DFT results

We ran vdW-DF-cx on ordered CaAuP0.5Sb0.5 (space group P3m1) (P = 2 GPa) and found that its density of states within about 0.2 eV of the Fermi energy is 0.148 states/eV per atom.
We ran r2SCAN+rVV10 on Br4GeI3 (space group Amm2) and found that its colour parameter L* is 50, its CIELAB red-green coordinate a* is 15, its b* coordinate in CIELAB colour space is -9 and its C*_ab is 17.
We ran r²SCAN on the (201) surface of NiGe4As2 (space group Pnma) (no spin) and found that its work function φ is 4.70 eV.
When Co2In2PdSc5 (space group P4/mbm) is calculated with r²SCAN, the enthalpy of formation is -0.45 eV/atom.
We ran LDA on a sheet of InGaSe2 (two layers, parallel, Se over Se) and found that its interlayer binding energy of the bilayer is 0.071 J m⁻².
When GaRh2Sc2 (space group Immm) is calculated with r²SCAN, the ħω_p (intraband, unscreened) is 4.07 eV, the minimum unscreened plasma energy over polarizations is 2.95 eV, the energy of the lowest plasmon mode is 12.18 eV, the absorptance averaged over the solar spectrum in the opaque limit is 45 %, the daylight transmittance of a 10 nm film is 30 % and the bandwidth of hyperbolic dispersion is 0.00 eV.
We ran r²SCAN on Al 2p in Al2CTa3 (space group P4_132) (reference: aluminium, in space group 225) and found that its Fermi-level-referenced binding energy (BE) is 72.36 eV, its XPS binding energy shift is -0.34 eV, its initial-state component of the XPS chemical shift is -0.73 eV and its final-state part of the XPS binding energy shift is 0.39 eV.
When C18H8B2N4O4 (space group P-1) is calculated with r2SCAN+rVV10, the B_0 is 13 GPa.
When RuSe2Br6 (space group C2/m) is calculated with r2SCAN + spin-orbit coupling, the valence-band spin splitting is 0.00 meV, the VB spin-splitting coefficient α is 0.00 eV Å, the spin-orbit-induced spin splitting in the conduction band is 0.00 meV and the spin-splitting parameter α of the conduction band is 0.00 eV Å.
When ordered In0.4Al0.6P (space group R3m) ((0001) in-plane biaxial strain of +1%) is calculated with GGA-PBEsol, the a-axis lattice constant is 4.021 Å, the cell length c is 48.58 Å, the theoretical density is 3.409 g/cm^3, the mean nearest-neighbour distance is 2.414 Å, the minimum first-shell distance around P is 2.355 Å and the longest center-to-vertex distance in the P coordination polyhedron is 2.550 Å.
When ordered Zr0.5Ti0.5PtSn (space group Pm) is calculated with r²SCAN, the formation energy relative to the convex hull is 12 meV per atom, the E_coh is 5.74 eV/atom, the theoretical density is 10.25 g/cm^3 and the formation energy per atom including spin-orbit coupling is -1.028 eV/atom.
When orthorhombic distrontium silicide (space group Pnma) is calculated with r²SCAN, the B_0 is 31 GPa.
We ran r²SCAN on Hf4AuGeC2 (space group P-6m2) and found that its B_0 is 168 GPa.
When Ga16Ir3La4 (space group P4/mmm) is calculated with r²SCAN, the lanthanum electric field gradient (V_zz) is 3.51 ×10²¹ V/m², the asymmetry parameter of the electric field gradient at La is 0.89, the magnitude of C_Q(La) is 17.5 MHz and the highest ν_NQR(La) is 3.42 MHz.
When PtSe2Te2Zr (space group Cm) is calculated with r²SCAN, the calculated energy band gap is 0.00 eV.
We ran SG4 on a neutral H interstitial in Si6Ge5Sn (space group P-4m2) (24-atom cell, from the pure elements) (remark: doubtful: it includes the strain energy of another functional's geometry) and found that its defect formation energy is 1.20 eV.
We ran r²SCAN on Li16N8OTa2 (space group R-3) (600 K) and found that its third-order force as a percentage of the second-order force for classical thermal displacements is 23, its Γ_4ph as a percentage of Γ_total for heat-carrying phonons is 10 and its percentage contribution of tunneling to thermal conductivity is 42.
We ran r2SCAN+rVV10 shifted to the HSE06 gap on AgFO2Te (space group P2_1/m) and found that its direct absorption onset at α = 1 μm⁻¹ is 3.85 eV, its calculated excess of the optical onset over the energy gap is 0.78 eV, its direct absorption onset at α = 10 μm⁻¹ is 4.28 eV, its direct contribution to the absorption coefficient at 589 nm is 0.00 per μm and its maximum theoretical PV efficiency for a 0.5-micrometer-thick absorber (direct absorption only) is 0.8 %.
We ran HSE06 + spin-orbit coupling on p-type conduction in MgPSSe2 (space group C2/m) and found that its S at carrier concentration 1e+18 cm⁻³ and T = 900 K is 702 uV/K, its S at carrier concentration 1e+19 cm⁻³ and T = 900 K is 503 uV/K, its S at carrier concentration 1e+20 cm⁻³ and T = 900 K is 306 uV/K and its S at carrier concentration 1e+21 cm⁻³ and T = 900 K is 120 uV/K.
We ran r2SCAN with HSE06 band edges on Ta3Al on amorphous Al2O3 (remark: a learned potential made the glass; doubtful) and found that its hole injection barrier is 4.639 eV.
When AuCaNiSi2 (space group I-4m2) is calculated with r²SCAN, the ρλ product along the least favorable axis is 12.1 ×10⁻¹⁶ Ω m².
When AlSi7Ti4 (space group I-4m2) is calculated with r²SCAN, the B_0 is 136 GPa.
We ran r²SCAN on beryllium oxide (space group P6_3/m) and found that its electron density-of-states effective mass is 0.65 m₀, its electron effective density of states (Nc) at room temperature is 1.3e+19 cm^-3, its gap to the next-higher conduction band is 2.78 eV, its hole effective mass m_h* is 4.4 m₀, its m_dh* is 14 m₀ and its effective density of states in the valence band at room temperature is 1.3e+21 cm^-3.
When B2Co4Nb (space group Cmmm) (magnetic ordering: ferromagnetic) is calculated with r²SCAN, the density of states within about 0.2 eV of the Fermi energy is 0.583 states/eV per atom, the spin polarization near the Fermi level is -26.08 % and the max. atomic spin moment m_s is 1.453 μ_B.